Simulation summary

| Compound | Symmetry | System | Functional | Remark | Formation energy from the elements [eV/atom] |
|---|---|---|---|---|---|
| Sc3Ru3SiAs2 | P-62m | - | DFT (r2SCAN) | - | -1.1 |
| Ge2Sn3S4Se6 | P3m1 | - | rVV10 | - | -0.3 |
| CsAlP2Se6S | C2 | - | r²SCAN+rVV10 | - | -0.6 |
| francium cobalt oxide (FrCo3O6) | C2/m | - | r²SCAN+U | - | -1.2 |
| BeCdSi2As4 | I-4 | - | DFT (r2SCAN) | - | -0.2 |
| Ge3Te5S | Cc | - | DFT (r2SCAN) | - | -0.1 |
| SrTeS3 | Pna21 | - | r²SCAN+rVV10 | - | -1.0 |
| RhAsP | P21 | - | DFT (r2SCAN) | - | -0.6 |
| C16H11NOS2 | P-1 | - | r²SCAN+rVV10 | - | 0.0 |
| SrPdZn4 | P-6m2 | - | PET-OMat-S (machine-learned potential) | - | -0.4 |
| Pd3TeSSe4 | P3m1 | - | r²SCAN+rVV10 | - | -0.3 |
| Cu6BiSn | P-6m2 | - | LAK | doubtful: it includes the strain energy of another functional's geometry | 0.2 |
| Sr2Pd3In | R-3m | - | MS-B86bl | - | -0.6 |
| strontium silver fluoride (Sr5Ag2F12) | C2/m | - | DFT (r2SCAN) | - | -3.5 |
| LiCa2Mg3Au6 | Cmmm | - | MACE-MPA-0 (machine-learned potential) | - | -0.6 |
| Nb-Ta-Mo compound NbTa2Mo5 | I4/mmm | - | DFT-PBEsol | - | -0.1 |
| CaCr3(P2O7)2 | P21/c | - | r²SCAN+U | - | -2.5 |
| Gd4Se3S4 | C2/m | - | r²SCAN+rVV10 | - | -2.1 |
| RhCu2Ga | P4/mmm | - | DFT-PBEsol | - | -0.3 |
| Zn2MoO4(SeO3) | P21 | - | optB86b-vdW | - | -1.6 |
| MnAg2AuS4 | I-42m | - | MACE-MPA-0 (machine-learned potential) | doubtful: it relaxed to a cell whose proportions differ from the given one's by over 8% | -0.2 |
| samarium palladium arsenide (Sm3Pd4As4) | Immm | - | DFT (r2SCAN) | - | -1.2 |
| Mg2Ge3O8 | P4332 | no spin | DFT (r2SCAN) | - | -2.2 |
| Ti3Sn2S5Se5 | P3m1 | - | SOGGA | doubtful: it includes the strain energy of another functional's geometry | -0.8 |